Formula; Space group; Method; Result
Hf2ReS5Te; No. 8; rev-vdW-DF2; "cell volume V 380.5 Å³; number of formula units Z 2"
Ca3Bi2; P-3m1; LDA; cell volume (5 atoms) 163.3 Å³